First-principles data

Formula; Symmetry; System; Method; Remark; net spin moment [μB per atom]
Ba4MnPu3O12; Fmm2, #42; -; r2SCAN meta-GGA; -; 0.00
BaScRhO6; P-31c, #163; -3% biaxial (0001) strain at constant perpendicular cell length; HSE06 hybrid DFT; -; 0.22
C4H12Br4FeAs; F-43m; +1.5% shear strain between [001] and [110]; revPBE0; -; 0.23
VNi2Si2; I4/mmm; -; r2SCAN+SOC; -; 0.22
ordered ZnSe0.75S0.25; P-43m, #215; -; r2SCAN meta-GGA; -; 0.00
vanadium oxyhydroxide; Pc, #7; -; r2SCAN+U; -; 0.00
Ba3PaTi2O9; P-3m1, #164; -; r2SCAN meta-GGA; -; 0.07
LuCo5; P6/mmm, #191; -; WC; -; 1.18
Rb4IrSbCl12; P4/mmm, #123; -; r2SCAN+rVV10; -; 0.01
Ca7Sb3O2; I4/mmm, #139; -; r2SCAN+rVV10; -; 0.00
CuFeO(AsO4); Pnnm, #58; -; r2SCAN meta-GGA; -; 0.00
Ba2MnNbS6; R-3m, #166; -; r2SCAN meta-GGA; -; 0.00
Na5NpO4; C2/m, #12; -; r2SCAN meta-GGA; -; 0.00
WTiCrC3; P-6m2, #187; P-6m2 configuration, 0% heteroatomic pairs; DFT (PBEsol); -; 0.02
Mn2Te; Cmcm, #63; -; HSE06 hybrid DFT; not the ground state; 2.44
ordered Ga1.5Al0.5O3; R-3, #148; -; HSE06 hybrid DFT; -; 0.00